Simulation summary

crystal	space group	theory	result
titanium trialuminide	I4/mmm	DFT-r2SCAN	states at the Fermi level per eV per atom of its element (Ti 3d) 0.82; states at the Fermi level per eV per atom of its element (Al 3p) 0.10
MgMoRh₂	P4/mmm	DFT-r2SCAN	states at the Fermi level per eV per atom of its element (Mo 4d) 1.01; states at the Fermi level per eV per atom of its element (Rh 4d) 0.51
HfZr₂Au	P4mm	DFT-r2SCAN	states at the Fermi level per eV per atom of its element (Hf 5d) 0.64; states at the Fermi level per eV per atom of its element (Zr 4d) 0.66; states at the Fermi level per eV per atom of its element (Au 5d) 0.049
TiNiPt₂	P4/mmm	DFT-r2SCAN	states at the Fermi level per eV per atom of its element (Ti 3d) 0.27; states at the Fermi level per eV per atom of its element (Ni 3d) 0.11; states at the Fermi level per eV per atom of its element (Pt 5d) 0.052
Mg₃CuAu₆	P2₁/m	DFT-r2SCAN	states at the Fermi level per eV per atom of its element (Cu 3d) 0.083; states at the Fermi level per eV per atom of its element (Au 5d) 0.057
Cu2MgAlSe4	I-42m	DFT-r2SCAN	states at the Fermi level per eV per atom of its element (Cu 3d) 1.07; states at the Fermi level per eV per atom of its element (Al 3p) 0.041; states at the Fermi level per eV per atom of its element (Se 4p) 0.72
RbAgHfTeSeS	P2₁/m	r2SCAN+rVV10	states at the Fermi level per eV per atom of its element (Ag 4d) 0.012; states at the Fermi level per eV per atom of its element (Hf 5d) 0.18; states at the Fermi level per eV per atom of its element (Te 5s) 0.00; states at the Fermi level per eV per atom of its element (Te 5p) 0.084; states at the Fermi level per eV per atom of its element (Se 4p) 0.007; states at the Fermi level per eV per atom of its element (S 3p) 0.017
Ba₅Au₄	P2₁/c	DFT-r2SCAN	states at the Fermi level per eV per atom of its element (Ba 5d) 0.84; states at the Fermi level per eV per atom of its element (Au 5d) 0.037
TaNbGe	Fmmm	DFT-r2SCAN	states at the Fermi level per eV per atom of its element (Ta 5d) 0.73; states at the Fermi level per eV per atom of its element (Nb 4d) 0.90; states at the Fermi level per eV per atom of its element (Ge 4s) 0.009; states at the Fermi level per eV per atom of its element (Ge 4p) 0.066
PtZn₅	C2/m	DFT-r2SCAN	states at the Fermi level per eV per atom of its element (Pt 5d) 0.13; states at the Fermi level per eV per atom of its element (Zn 3d) 0.006
Rb2Au2Sn	C2/c	DFT-r2SCAN	states at the Fermi level per eV per atom of its element (Au 5d) 0.047; states at the Fermi level per eV per atom of its element (Sn 5s) 0.042; states at the Fermi level per eV per atom of its element (Sn 5p) 0.52
CaCr₂As₂	I4/mmm	DFT-r2SCAN	states at the Fermi level per eV per atom of its element (Ca 3d) 0.12; states at the Fermi level per eV per atom of its element (Cr 3d) 0.75; states at the Fermi level per eV per atom of its element (As 4s) 0.029; states at the Fermi level per eV per atom of its element (As 4p) 0.31
NbCr₂Ni₉	P4/mmm	DFT-r2SCAN	states at the Fermi level per eV per atom of its element (Nb 4d) 0.21; states at the Fermi level per eV per atom of its element (Cr 3d) 1.05; states at the Fermi level per eV per atom of its element (Ni 3d) 0.42
Hf₂BiAs	P6₃/mmc	DFT-r2SCAN	states at the Fermi level per eV per atom of its element (Hf 5d) 0.43; states at the Fermi level per eV per atom of its element (Bi 6s) 0.006; states at the Fermi level per eV per atom of its element (Bi 6p) 0.034; states at the Fermi level per eV per atom of its element (As 4s) 0.001; states at the Fermi level per eV per atom of its element (As 4p) 0.019
BaGa2	Imma	DFT-r2SCAN	states at the Fermi level per eV per atom of its element (Ba 5d) 0.12; states at the Fermi level per eV per atom of its element (Ga 4s) 0.029; states at the Fermi level per eV per atom of its element (Ga 4p) 0.12
Nb₂VRh	Ama2	DFT-r2SCAN	states at the Fermi level per eV per atom of its element (Nb 4d) 0.47; states at the Fermi level per eV per atom of its element (V 3d) 0.87; states at the Fermi level per eV per atom of its element (Rh 4d) 0.35
Ag₁₃Al₃	Amm2	DFT-r2SCAN	states at the Fermi level per eV per atom of its element (Ag 4d) 0.050; states at the Fermi level per eV per atom of its element (Al 3p) 0.51
LaAg₂GeSi	I4mm	DFT-r2SCAN	states at the Fermi level per eV per atom of its element (La 5d) 0.39; states at the Fermi level per eV per atom of its element (La 4f) 0.075; states at the Fermi level per eV per atom of its element (Ag 4d) 0.051; states at the Fermi level per eV per atom of its element (Ge 4s) 0.018; states at the Fermi level per eV per atom of its element (Ge 4p) 0.25; states at the Fermi level per eV per atom of its element (Si 3p) 0.25
Ta2V3Cr	R-3m	DFT-r2SCAN	states at the Fermi level per eV per atom of its element (Ta 5d) 0.24; states at the Fermi level per eV per atom of its element (V 3d) 0.42; states at the Fermi level per eV per atom of its element (Cr 3d) 0.23
La₄Co₂Cd₃	P2/m	DFT-r2SCAN	states at the Fermi level per eV per atom of its element (La 5d) 0.87; states at the Fermi level per eV per atom of its element (La 4f) 0.11; states at the Fermi level per eV per atom of its element (Co 3d) 0.51; states at the Fermi level per eV per atom of its element (Cd 4d) 0.010
Y₂Pt₅B	Cm	DFT-r2SCAN	states at the Fermi level per eV per atom of its element (Y 4d) 0.21; states at the Fermi level per eV per atom of its element (Pt 5d) 0.12; states at the Fermi level per eV per atom of its element (B 2p) 0.18
Ni6As	P4/mmm	DFT-r2SCAN	states at the Fermi level per eV per atom of its element (Ni 3d) 1.31; states at the Fermi level per eV per atom of its element (As 4s) 0.047; states at the Fermi level per eV per atom of its element (As 4p) 0.27
CuPd2F11	Ibam	r2SCAN+rVV10	states at the Fermi level per eV per atom of its element (Cu 3d) 0.62; states at the Fermi level per eV per atom of its element (Pd 4d) 1.62; states at the Fermi level per eV per atom of its element (F 2p) 0.55
Ca₂In₃Ge₂	Cmmm	DFT-r2SCAN	states at the Fermi level per eV per atom of its element (Ca 3d) 0.32; states at the Fermi level per eV per atom of its element (In 5s) 0.11; states at the Fermi level per eV per atom of its element (In 5p) 0.36; states at the Fermi level per eV per atom of its element (Ge 4s) 0.057; states at the Fermi level per eV per atom of its element (Ge 4p) 0.23
Ho₂Pt	Pnma	DFT-r2SCAN	states at the Fermi level per eV per atom of its element (Ho 5d) 0.95; states at the Fermi level per eV per atom of its element (Pt 5d) 0.14
Sc₆GaBi₂	P6̄2m	DFT-r2SCAN	states at the Fermi level per eV per atom of its element (Sc 3d) 0.80; states at the Fermi level per eV per atom of its element (Ga 4s) 0.031; states at the Fermi level per eV per atom of its element (Ga 4p) 0.13; states at the Fermi level per eV per atom of its element (Bi 6s) 0.002; states at the Fermi level per eV per atom of its element (Bi 6p) 0.053
Zr6RuO	P-1	DFT-r2SCAN	states at the Fermi level per eV per atom of its element (Zr 4d) 0.51; states at the Fermi level per eV per atom of its element (Ru 4d) 0.20; states at the Fermi level per eV per atom of its element (O 2p) 0.022
TmAuIn	P6̄2m	DFT-r2SCAN	states at the Fermi level per eV per atom of its element (Tm 5d) 0.46; states at the Fermi level per eV per atom of its element (Au 5d) 0.053; states at the Fermi level per eV per atom of its element (In 5s) 0.024; states at the Fermi level per eV per atom of its element (In 5p) 0.26
Ti4NiRh	P4/mmm	DFT-r2SCAN	states at the Fermi level per eV per atom of its element (Ti 3d) 0.56; states at the Fermi level per eV per atom of its element (Ni 3d) 0.47; states at the Fermi level per eV per atom of its element (Rh 4d) 0.24
Pd2Pt2Au3	C2/m	DFT-r2SCAN	states at the Fermi level per eV per atom of its element (Pd 4d) 1.22; states at the Fermi level per eV per atom of its element (Pt 5d) 1.37; states at the Fermi level per eV per atom of its element (Au 5d) 0.22
TiNi₉In₂	P4/mmm	DFT-r2SCAN	states at the Fermi level per eV per atom of its element (Ti 3d) 0.26; states at the Fermi level per eV per atom of its element (Ni 3d) 0.93; states at the Fermi level per eV per atom of its element (In 5s) 0.067; states at the Fermi level per eV per atom of its element (In 5p) 0.12
AuBe₅	F4̄3m	DFT-r2SCAN	states at the Fermi level per eV per atom of its element (Au 5d) 0.13